Calculated properties

r2SCAN meta-GGA run on Ba12Sr3In intermetallic in P4/mmm finished: energy above the ground-state hull = 42 meV atom⁻¹, atomisation energy per atom = 2.08 eV atom⁻¹, Fermi-level density of states = 0.54 per eV per atom, unrenormalised electronic heat capacity coefficient = 20.3 mJ/(mol K²), ρ = 3.53 g/cm3